Simulation summary

La3MgZn4 (R-3m) by r2SCAN meta-GGA => energy above the convex hull 53 meV/atom, cohesive energy (E_coh) 2.71 eV atom⁻¹, total density of states (TDOS) at E_F 0.71 per eV per atom, γ_band 13.36 mJ/(mol K²), D_calc 5.94 g/cm^3
Nb1 Ru2 Zr1(110) slab (Fm-3m), film thickness 4.5 Å by PBEsol+DMFT => electronic specific heat coefficient C_el/T 10.744 mJ/(mol K²)